Computed values

formula; space group; functional; DMFT gap in the paramagnetic phase [eV]; mass enhancement m*/m from DFT+DMFT; Sommerfeld coefficient γ per formula unit from DMFT [mJ/(mol K²)]; maximum DMFT instantaneous local moment √⟨m_z²⟩ [μB]; largest long-lived local moment of the paramagnet along a single axis from dynamical mean-field theory [μB]
Fe6Ge5; No. 12; PBEsol+DMFT at 600 K with a fixed double counting, paramagnetic; 0.0; 2.83; 166.0; 2.11; 1.38